{"compound": "barium diazide", "space_group": "P21/m", "observed": "formation enthalpy -5.3 kcal/mol", "method": "SCAN+rVV10", "ΔHf [eV/atom]": -0.32}
{"compound": "Cr2Mn3SiC", "space_group": "Fd-3m", "method": "DFT-r2SCAN", "ΔHf [eV/atom]": -0.04}
{"compound": "BaSnV2O8", "space_group": "P-3", "method": "DFT-r2SCAN", "ΔHf [eV/atom]": -2.60}
{"compound": "TlBrO4", "space_group": "Pnma", "method": "DFT-r2SCAN", "ΔHf [eV/atom]": -0.03}
{"compound": "GaSe2", "space_group": "P-1", "method": "r2SCAN+rVV10", "ΔHf [eV/atom]": -0.49}
{"compound": "Sr6AsP2", "space_group": "Pnnm", "method": "r2SCAN+rVV10", "ΔHf [eV/atom]": -1.03}
{"compound": "LaYAlSi", "space_group": "Amm2", "method": "DFT-r2SCAN", "ΔHf [eV/atom]": -0.67}
{"compound": "Ag6ZnAl", "space_group": "P4/mmm", "method": "DFT-r2SCAN", "ΔHf [eV/atom]": -0.01}
{"compound": "InAl3N3P", "space_group": "Amm2", "method": "DFT-r2SCAN", "ΔHf [eV/atom]": -0.68}
{"compound": "Ca2Zr2S3O3", "space_group": "Fmm2", "method": "DFT-r2SCAN", "ΔHf [eV/atom]": -2.76}
{"compound": "Bi2WTe5", "space_group": "P-1", "method": "r2SCAN+rVV10", "ΔHf [eV/atom]": -0.17}
{"compound": "ordered Sr2AsCl0.5Br0.5", "space_group": "P2/m", "method": "PET-OMAD-S (machine-learned potential)", "ΔHf [eV/atom]": -1.68}